Calculated properties

the nickel gold silicide Ni4Au2Si7 (C2/m) was studied in r²SCAN, where its modulus of rigidity (G) equals 73 GPa and its elastic modulus (E) equals 191 GPa.
the Mg-Zn-Ga compound Mg3ZnGa3 (C2/m) was studied in r²SCAN, where its modulus of rigidity (G) equals 22.9 GPa, its elastic modulus (E) equals 60.9 GPa, its Poisson's ratio σ equals 0.33, its volumetric mass density equals 4.36 g/cm3, its bulk modulus of elasticity equals 58.3 GPa and its elastic anisotropy (universal index) equals 2.3.
Within r²SCAN, the magnesium iridium oxide MgIr2O6 (P4_2/mnm) is found to have a modulus of rigidity (G) of 99.0 GPa, an elastic modulus (E) of 259 GPa, a Poisson's ratio σ of 0.31, a volumetric mass density of 8.84 g/cm3, a bulk modulus of elasticity of 224 GPa and an elastic anisotropy (universal index) of 2.1.
Th2NiC (Cmcm) was studied in r²SCAN, where its modulus of rigidity (G) equals 42 GPa and its elastic modulus (E) equals 113 GPa.
CsMo2O2(PO4)(P2O7) (P2/c) was studied in r2SCAN+U, where its modulus of rigidity (G) equals 17.9 GPa, its elastic modulus (E) equals 43.6 GPa, its Poisson's ratio σ equals 0.22, its volumetric mass density equals 3.61 g/cm3, its bulk modulus of elasticity equals 16.0 GPa and its elastic anisotropy (universal index) equals 8.4.
Within r²SCAN, the Pd-Cu compound PdCu4 (P4_2/m) is found to have a modulus of rigidity (G) of 52 GPa and an elastic modulus (E) of 142 GPa.
Zr2ZnSi (Amm2) was studied in r²SCAN, where its modulus of rigidity (G) equals 83.2 GPa, its elastic modulus (E) equals 206 GPa, its Poisson's ratio σ equals 0.24, its volumetric mass density equals 6.23 g/cm3, its bulk modulus of elasticity equals 131 GPa and its elastic anisotropy (universal index) equals 0.74.
the Ti-Mn-Ru compound Ti6MnRu5 (Immm) was studied in r²SCAN, where its modulus of rigidity (G) equals 113 GPa, its elastic modulus (E) equals 290 GPa, its Poisson's ratio σ equals 0.28, its volumetric mass density equals 8.27 g/cm3, its bulk modulus of elasticity equals 224 GPa and its elastic anisotropy (universal index) equals 0.48.
Within r²SCAN, the Ta-W-Mo compound TaW5Mo4 (P4/mmm) is found to have a modulus of rigidity (G) of 137 GPa, an elastic modulus (E) of 355 GPa, a Poisson's ratio σ of 0.30, a volumetric mass density of 15.4 g/cm3, a bulk modulus of elasticity of 290 GPa and an elastic anisotropy (universal index) of 0.10.
Within r2SCAN+rVV10, the Na-Al-Sn compound NaAlSn5 (Cmc2_1) is found to have a modulus of rigidity (G) of 18 GPa and an elastic modulus (E) of 48 GPa.
Within r²SCAN, Y5Sn3P (P63/mcm) is found to have a modulus of rigidity (G) of 46.0 GPa, an elastic modulus (E) of 113 GPa, a Poisson's ratio σ of 0.22, a volumetric mass density of 5.72 g/cm3, a bulk modulus of elasticity of 66.0 GPa and an elastic anisotropy (universal index) of 0.31.
Within r²SCAN, the Ta-Au compound TaAu2 (P6/mmm) is found to have a modulus of rigidity (G) of 65 GPa and an elastic modulus (E) of 177 GPa.
Within PBEsol, the iron cobalt boride Fe4CoB3 (I4/mcm) is found to have a modulus of rigidity (G) of 122 GPa and an elastic modulus (E) of 317 GPa.
BaLa2Th(BO3)4 (P-1) was studied in r²SCAN, where its modulus of rigidity (G) equals 45 GPa and its elastic modulus (E) equals 117 GPa.
Within r2SCAN+rVV10, V4MoSe9S (R3m) is found to have a modulus of rigidity (G) of 27.3 GPa, an elastic modulus (E) of 68.2 GPa, a Poisson's ratio σ of 0.25, a volumetric mass density of 5.71 g/cm3, a bulk modulus of elasticity of 34.8 GPa and an elastic anisotropy (universal index) of 4.0.
Within r²SCAN, the Zr-Ni-Cu-Al compound Zr2NiCu3Al2 (P3m1) is found to have a modulus of rigidity (G) of 75.3 GPa, an elastic modulus (E) of 192 GPa, a Poisson's ratio σ of 0.28, a volumetric mass density of 6.69 g/cm3, a bulk modulus of elasticity of 144 GPa and an elastic anisotropy (universal index) of 0.13.